Computed values

tetragonal Ca2AuGa (P4/mmm, No. 123)
functional: PET-OMat-S (machine-learned potential)
cell volume V (Z = 1): 97.81 Å³
volume per atom: 24.45 Å³

rhombohedral Fe3Co3Si2 (R3m, No. 160)
functional: PET-OMat-S (machine-learned potential)
cell volume V (hexagonal axes): 266.3 Å³
number of formula units Z: 3

monoclinic InAl3P2Sb2 (Cm, No. 8)
functional: PET-MAD-S 1.6 (machine-learned potential)
volume of the unit cell: 415.6 Å³
number of formula units Z: 2

monoclinic La2Ni3Si2 (C2/m, No. 12)
functional: r2SCAN+rVV10
unit cell volume: 246.9 Å³
number of atoms in the cell: 14

orthorhombic ordered NiGe0.5Si0.5 (Pmn21, No. 31)
functional: SevenNet-0 (machine-learned potential)
volume of the conventional unit cell (8 atoms): 103.2 Å³

monoclinic IrGa (P21/c, No. 14)
functional: HSE
volume of the unit cell (8 atoms): 113.1 Å³
volume per atom: 14.14 Å³

monoclinic Hf5ZrN6 (C2/m, No. 12)
functional: r²SCAN
unit cell volume (24 atoms): 279.6 Å³

orthorhombic KVBrCl5 (Imm2, No. 44)
functional: GGA-PBEsol
unit cell volume (Z = 2): 448.3 Å³

TaV3N4 (R-3m)
functional: PET-OMat-S (machine-learned potential)
conventional cell volume (hexagonal axes): 224.0 Å³
number of formula units Z: 3

orthorhombic La2CdPb (Amm2, No. 38)
functional: GGA-PBE
cell volume V: 265.7 Å³
number of atoms in the cell: 8

Hg2CdSe2S (Cmc21)
functional: r²SCAN
volume of the unit cell (24 atoms): 674.6 Å³

monoclinic ordered Hf0.5Ti0.5SSe (P2/m, No. 10)
functional: r2SCAN+D3(BJ)
cell volume (6 atoms): 133.4 Å³

Cr3ZnN (P-4m2)
functional: r²SCAN
unit-cell volume: 62.60 Å³
number of atoms in the cell: 5

hexagonal KCdCO3F (P-6m2, No. 187)
functional: GGA-PBEsol
cell volume: 97.68 Å³
number of formula units Z: 1

rhombohedral Ba2PbWO6 (R-3, No. 148)
functional: HSE
unit-cell volume (hexagonal axes): 483.3 Å³
number of atoms in the cell: 30

CsSrTaO4 (P4/nmm)
functional: r²SCAN
volume of the unit cell: 463.7 Å³
number of atoms in the cell: 28

triclinic Mn2F5 (P-1, No. 2)
functional: r2SCAN+U
unit cell volume (14 atoms): 186.6 Å³

hexagonal InS (P63mc, No. 186)
functional: PET-OMat-S+D3(BJ) (machine-learned potential)
volume of the conventional unit cell (16 atoms): 419.9 Å³
volume per atom: 26.24 Å³

tetragonal Ni3Ga2In (P4/mmm, No. 123)
functional: GGA-PBEsol
cell volume: 77.41 Å³
number of formula units Z: 1

tetragonal KBeAs (P4/nmm, No. 129)
functional: r²SCAN
unit-cell volume (6 atoms): 128.0 Å³

NaTlO (P3m1)
functional: r²SCAN
cell volume: 55.65 Å³
number of atoms in the cell: 3

cubic RuAg (Pm-3m, No. 221)
functional: MS2
volume of the unit cell: 29.96 Å³
number of formula units Z: 1

orthorhombic Ga3AlP3As (Amm2, No. 38)
functional: GFN1-xTB (tight binding)
cell volume V: 358.3 Å³
number of formula units Z: 2

monoclinic In4AlN5 (C2/m, No. 12)
functional: PET-OMat-S (machine-learned potential)
unit cell volume: 243.5 Å³
number of formula units Z: 2